r²SCAN+rVV10 run on La10Sb3Te3 (#189) finished: 5d-projected electron count per La site in the occupied bands = 2.3, centroid of the occupied La 5d PDOS (E_F = 0) = -1.68 eV, 4f-projected electron count per La site in the occupied bands = 0.1, centroid of the occupied La 4f PDOS (E_F = 0) = -1.66 eV, 5s-projected electron count per Sb site in the occupied bands = 1.5, centroid of the occupied Sb 5s PDOS (E_F = 0) = -9.34 eV